First-principles data

When Cu4NbPSe3 [R3m] is calculated with DFT-r2SCAN, the bulk modulus is 73 GPa.
When AgPd₃ [Cmmm] is calculated with DFT-r2SCAN, the bulk modulus is 160 GPa.
We ran DFT-r2SCAN on LiZn2GaSe4 [I-42m] and found that its bulk modulus is 52 GPa.
When RbTlAu2Se2 [Amm2] is calculated with r2SCAN+rVV10, the bulk modulus is 19 GPa.
When SnNb₆Te [Pm3̄] is calculated with DFT-r2SCAN, the bulk modulus is 177 GPa.
When cubic TiC is calculated with revTPSS, the bulk modulus is 259 GPa. Experimentally, it has a bulk modulus of 247 GPa (initial value from lattice parameter compression, shock-based marker pressure scale, high-pressure X-ray diffraction).
When ordered W₀.₅Mo₀.₅Cr [P4/mmm] is calculated with DFT-r2SCAN, the bulk modulus is 263 GPa.
We ran DFT-r2SCAN on Pt₆CrZr [P4/mmm] and found that its bulk modulus is 235 GPa.
We ran DFT-PBEsol on Li2InGaO4 [I-4] and found that its bulk modulus is 82 GPa.
We ran PET-OMat-S (machine-learned potential) on Ni₅CoSi₃ [I4̄m2] (at the lattice parameters of CoPt₅Si₃) and found that its bulk modulus is 55 GPa.
When Al₅Mn₃ [Cmmm] is calculated with DFT-r2SCAN, the bulk modulus is 99 GPa.
When PtLi₈O₆ [R3̄] is calculated with DFT-r2SCAN, the bulk modulus is 108 GPa.
When Lu₅CSe₄ [I4/m] is calculated with SevenNet-0 (machine-learned potential), the bulk modulus is 72 GPa.
We ran DFT-r2SCAN on Bi₃AgO₆ [P2₁/c] and found that its bulk modulus is 41 GPa.
We ran PET-OMat-S (machine-learned potential) on Zn₂Pd₂Ca [I4/mmm] and found that its bulk modulus is 73 GPa.
We ran DFT-r2SCAN on IrMn₅ [Cmmm] and found that its bulk modulus is 108 GPa.